DFT results

ScFeSb2O6 (space group P1) / r²SCAN+U+rVV10 / magnetic moment 1.67 μB/formula unit
RuLiIF5 (space group P-1) / r²SCAN+rVV10 / magnetic moment 0.00 μB/formula unit
MgAl2P3O12 (space group Cc) / r2SCAN / magnetic moment 1.00 μB/formula unit
Pt4Ni3 (space group Immm) / r2SCAN / magnetic moment 4.21 μB/formula unit
MnAs2O6 (space group P-31m) / r2SCAN (remark: other calculations of this phase find no net moment) / magnetic moment 5.00 μB/formula unit
Co2Mn2Y (space group I4/mmm) / PBEsol (remark: doubtful) / magnetic moment 0.00 μB/formula unit
MgThSbN (space group P4/nmm) / r2SCAN / magnetic moment 0.00 μB/formula unit
AlZnLu (space group P63mc) / r2SCAN / magnetic moment 0.00 μB/formula unit
ZrBrCl (space group P-3m1) / HSE06+D3 / magnetic moment 0.00 μB/formula unit
Pd5Mn (space group P-62m) / PBEsol+SOC (remark: not the ground state) / magnetic moment 5.02 μB/formula unit
m-Ni4B3 / r2SCAN / magnetic moment 0.00 μB/formula unit
CsVWO6 (space group Ima2) / r2SCAN / magnetic moment 0.00 μB/formula unit
CoNi2Pt9 (space group P4/mmm) / r2SCAN / magnetic moment 6.56 μB/formula unit
MgSb4Te4 (space group R-3m) / r²SCAN+rVV10 / magnetic moment 0.00 μB/formula unit
Pr2Mg5Bi5 (space group R-3m) / r2SCAN (remark: 4f moments left out) / magnetic moment 0.00 μB/formula unit
Ni3Fe (space group Cmmm) / PW91 / magnetic moment 4.66 μB/formula unit
Pb3O2Se (space group C2/m) / r2SCAN / magnetic moment 0.00 μB/formula unit
RuOsNa2F12 (space group C2) / mBEEF (remark: another spin order may be lower) / magnetic moment 6.00 μB/formula unit
Al10MgO16 (space group R3m) / r2SCAN / magnetic moment 0.00 μB/formula unit
RuRb4O4 (space group C2/m) / TPSSh (remark: other calculations of this phase find no net moment) / magnetic moment 2.00 μB/formula unit
Ni12Ga4B (space group Im-3m) / r2SCAN / magnetic moment 1.05 μB/formula unit
WCaF6 (space group R-3m) / HSE06 (remark: the magnetic order is undecided) / magnetic moment 2.0 μB/formula unit
SrLaCuFeO5 (space group Pmm2) / r²SCAN+U / magnetic moment 0.00 μB/formula unit
Mg2Pd6B (space group Fm-3m) / r2SCAN / magnetic moment 0.00 μB/formula unit